DFT results

Task: estimate the r2SCAN+rVV10 result for amorphous Sb36Se33Te31 (remark: a learned potential made the glass).
Answer: lattice vibrational entropy at 300 K 5.76 k_B per atom and phonon zero-point energy 19.2 meV atom⁻¹